DFT results

Formula  Space group  Method  Remark  Result
W2SnS3Se3  Cm  PET-OMAD-S+D3(BJ) (machine-learned potential)  -  unit cell volume (Z = 2) 346.6 Å³; volume per atom 19.25 Å³
ScRhPtZn  F-43m  MS1  -  conventional cell volume 241.6 Å³; number of atoms in the cell 16; volume per atom 15.10 Å³
Ti4FeGe3  I4/mcm  GGA-PBEsol  -  unit cell volume 467.5 Å³; number of formula units Z 4
BaSrCdAs2  Cmc2_1  GGA-PBEsol  -  conventional cell volume 588.4 Å³; number of formula units Z 4
RbSnAs  R3m  MACE-MPA-0 (machine-learned potential)  -  volume of the conventional unit cell (hexagonal axes, 9 atoms) 303.6 Å³
YOBr (yttrium oxide bromide)  P4/nmm  HSE  doubtful: it relaxed to a cell whose proportions differ from the given one's by over 8%  unit cell volume 134.4 Å³; number of atoms in the cell 6
SrWN3  P1  r2SCAN+rVV10  -  unit-cell volume 141.6 Å³; number of formula units Z 2
Be3HgTe3S  R3m  HSE  -  unit cell volume (hexagonal axes, 24 atoms) 553.3 Å³; volume per atom 23.05 Å³
Co2NiSi6  P-3m1  r²SCAN  -  cell volume 113.4 Å³; number of formula units Z 1
Ga4NAs3  Amm2  HSE03  -  volume of the conventional unit cell 316.5 Å³; number of atoms in the cell 16
CoNiSi4  R-3m  rev-vdW-DF2  -  unit-cell volume (hexagonal axes, 18 atoms) 232.2 Å³; volume per atom 12.90 Å³
Cd5OSe4  I-4m2  PET-OMAD-S (machine-learned potential)  -  conventional cell volume 502.0 Å³; number of atoms in the cell 20; volume per atom 25.10 Å³